First-principles data

According to GGA-PBE, Hf₂CN (Pmmn) has a cell volume V of 97.79 Å³ and a number of atoms in the cell of 8. At the r²SCAN level, ordered K₀.₅Rb₀.₅CdIrCl₆ (C2) shows a conventional cell volume (36 atoms) of 1042 Å³. At the r²SCAN level, CsYMnCl₆ (P312) shows a conventional cell volume (Z = 1) of 307.3 Å³. According to PET-OMat-S (machine-learned potential), Rh5Al (Cmmm) has a unit cell volume (12 atoms) of 168.1 Å³ and a volume per atom of 14.01 Å³. According to GGA-PBE, Ti₂CuAl (P4/mmm) has a cell volume (4 atoms) of 61.25 Å³ and a volume per atom of 15.31 Å³. At the r²SCAN level, CsIn3 (I-4m2) shows a volume of the conventional unit cell (24 atoms) of 862.8 Å³. At the r2SCAN+D3(BJ) level, Ti3Te2 (I4/mmm) shows a unit cell volume (10 atoms) of 215.0 Å³. At the GGA-PBE level, RuNiCoAl₂ (I4mm) shows a unit cell volume (Z = 2) of 129.4 Å³.